Computed values

copper niobate (CuNb2O6) [Pbcn] by DFT (r2SCAN) → per cent change in a-axis length for a unit-cell volume change of 1 per cent 0.35, percentage b-axis strain at 1% volumetric strain 0.20, percent change in lattice parameter c per 1% change in volume 0.46
SrCuAs [P63/mmc] by DFT (r2SCAN) → per cent change in a-axis length for a unit-cell volume change of 1 per cent 0.25, percent change in lattice parameter c per 1% change in volume 0.49
ordered GeTe0.8Se0.2 [I4/mmm] by r²SCAN+rVV10 → per cent change in a-axis length for a unit-cell volume change of 1 per cent 0.33, percent change in lattice parameter c per 1% change in volume 0.35
Ti3NbC4 [Cmmm] by DFT (r2SCAN) → per cent change in a-axis length for a unit-cell volume change of 1 per cent 0.33, percentage b-axis strain at 1% volumetric strain 0.34, percent change in lattice parameter c per 1% change in volume 0.33